- H2 Mn1 Ni1 O4 (space group P21/c, monoclinic): DFT (r2SCAN) magnetic moment 0.12 μ_B/atom
- TlAg3O3 (thallium silver oxide) (space group I4132, cubic): DFT (r2SCAN) magnetic moment 0.00 μ_B/atom
- Sr-Ga compound SrGa3 (space group I41/amd, tetragonal): r2SCAN+rVV10 magnetic moment 0.00 μ_B/atom
- NaAuSe (sodium gold selenide) (space group Fddd, orthorhombic): r2SCAN+rVV10 magnetic moment 0.00 μ_B/atom
- Ba4 K1 O1 Sb3 (space group I4/mcm, tetragonal): r2SCAN+rVV10 magnetic moment 0.00 μ_B/atom
- LiU3Sb5 (lithium uranium antimonide) (space group P63/mcm, hexagonal): r2SCAN+rVV10 magnetic moment 0.26 μ_B/atom
- AgTaSe3 (silver tantalum selenide) (space group Cmcm, orthorhombic): r2SCAN+rVV10 magnetic moment 0.00 μ_B/atom
- Co2 Ni1 O6 Te1 (space group R-3, rhombohedral): r2SCAN+U magnetic moment 0.00 μ_B/atom
- L21 ScPt2In: DFT (r2SCAN) magnetic moment 0.00 μ_B/atom
- Ti2Mn3PtC (titanium manganese platinum carbide) (space group P4/mmm, tetragonal): DFT (r2SCAN) magnetic moment 0.86 μ_B/atom
- ScMn2AlC (space group P4/mmm), spins ferromagnetic: DFT-LDA magnetic moment 0.42 μ_B/atom
- ThTe (thorium telluride) (space group Pnma, orthorhombic): DFT (PBE) magnetic moment 0.00 μ_B/atom
- Lu4Nb3VO16 (lutetium niobium vanadium oxide) (space group C2, monoclinic): DFT (r2SCAN) magnetic moment 0.00 μ_B/atom
- BaCdO2 (space group R-3m): r2SCANh magnetic moment 0.00 μ_B/atom
- Li2SrCa2O4 (lithium strontium calcium oxide) (space group P63/mmc, hexagonal): DFT (r2SCAN) magnetic moment 0.00 μ_B/atom
- BaHfF6 (space group Fm-3m): DFT (r2SCAN) magnetic moment 0.00 μ_B/atom